Simulation summary

When TiH (Fm-3m) is calculated with the relaxation of a second structure type (r2SCAN), the calculated zinc-blende (ZB) band gap given by the functional is 0.00 eV.